Formula & Symmetry & Case & Functional & Remark & Result \\
\hline
Ca$_2$Ga$_3$Ir$_4$Ta & P$\bar{4}$m2 & - & r²SCAN & - & per-atom electron population of the occupied Ta(5d) states 3.8; Ta 5d-band center vs. E$_F$ (occupied states) -3.07 eV; per-atom electron population of the occupied Ir(5d) states 8.2; Ir 5d-band center vs. E$_F$ (occupied states) -2.72 eV; per-atom electron population of the occupied Ga(4s) states 1.3; Ga 4s-band center vs. E$_F$ (occupied states) -7.10 eV \\
C$_{15}$H$_{19}$NO$_3$S & P$\bar{1}$ & - & r2SCAN+rVV10 & - & energy above the convex hull 178 meV per atom; atomization energy per atom 4.72 eV per atom; crystal density 1.46 g cm⁻³ \\
CsF$_7$Sc$_2$ & Cmmm & - & HSE06+BSE & - & electron–hole binding energy of the lowest direct excitonic state 2.113 eV; lowest bright exciton energy 6.266 eV; refractive index n at 589 nm with electron-hole interaction 1.659 \\
cubic AlN & F$\bar{4}$3m & - & r²SCAN & - & largest normal-mode wavenumber at the simulation cell's Brillouin-zone center 742.5 cm-1 \\
P3121 BeF2(10-10) on R-3c InBO3(10-11), fit 2 & - & - & r2SCAN+rVV10 & - & work of separation per unit area 1.32 J/m²; d$_{min}$ (film–substrate) 1.63 Å \\
AcNaTe$_2$ & - & (11$\bar{2}$0)-cut slab, about 9 Å thick ({110} on the underlying cubic axes), with Bi for the outermost Ac & PBEsol & - & mean nearest-neighbour distance 3.047 Å; out-of-plane distance between the outermost atoms 7.244 Å; substituent–host NN distance in the slab 2.953 Å \\
TiTa17C9 & R3m & - & r²SCAN & - & V/N 13.8 Å³/atom \\
HfPbSi2O8 & I-4m2 & - & r²SCAN & - & lowest zone-centre optic mode frequency (negative when imaginary) 132.0 cm-1; κ$_l$,avg (300 K) 12.25 W/m-K; κ$_{ph}$(300 K) perpendicular to the c axis 11.82 W/m-K; κ$_L$,c(300 K) 13.12 W/m-K; orientation-averaged phonon thermal conductivity at 300 K for isotopically pure material 12.30 W/m-K \\
EuGeLi$_2$S$_4$ & I$\bar{4}$2m & - & r2SCAN and HSE06 & - & peak electromechanical coupling k² of the shear thickness mode 1.9 %; maximum clamped-film piezoelectric constant e$_{31}$,f 0.42 C/m²; maximum thin-film energy harvesting figure of merit 2.0 GPa \\
O$_9$P$_3$Y & P2$_1$/m & - & r²SCAN & - & modulus of rigidity (G) 24.1 GPa; elastic modulus 63.2 GPa; Poisson's ratio ν 0.31; crystal density 2.88 g cm⁻³; K 52.7 GPa; universal anisotropy 3.0 \\
Se$_2$W & P$\bar{6}$m2 & - & r2SCAN with independent particles and HSE06's gap, at 589 nm & - & birefringence at 589 nm (if below the direct band gap) 1.181; refractive index at 589 nm (for photon energies below the direct gap) 3.91 \\
AsS$_2$Sc$_3$ & Immm & - & r²SCAN & - & SC gap 0.095 meV; London length λ$_L$ 44 nm; coherence length 1000 nm; phonon-enhanced Sommerfeld coefficient 9.0 mJ/(K² mol of formula units); density of states at the Fermi level for both spins 0.45 per eV per atom; intraband plasma frequency Ω$_p$ 5.3 eV \\
Ca$_2$O$_6$PtSn & P2$_1$/c & $\mathrm{La_{Ca}}$ & r2SCAN with HSE06 band edges & further charges may be stable & emission FWHM at 300 K for hole capture in charge state 0 0.58 eV \\
Ca3Zn8In3 & C2/m & neutral In vacancy (12-fold site), 28-atom cell, from the pure elements & SevenNet-l3i5 (machine-learned potential) & - & ΔE$_f$ 0.84 eV \\
La2YP3 & P-3m1 & - & r2SCAN+rVV10 & - & Im ε$_{inter}$ at ħω = 3 eV 8.1; Im ε$_{inter}$ at ħω = 5 eV 8.2 \\
AuFO & R$\bar{3}$ & $\mathrm{N_{O}}$ & r2SCAN with HSE06 band edges & - & zero-phonon line for hole capture in charge state -1 2.57 eV; reorganization energy for hole capture by the q = -1 defect 0.53 eV; average phonon energy for hole capture in charge state -1 52 meV; HR factor S, lower limit (h⁺ capture, charge state -1) 10.3; PL band maximum ħω_max for radiative capture of a VBM hole in charge state -1 2.04 eV \\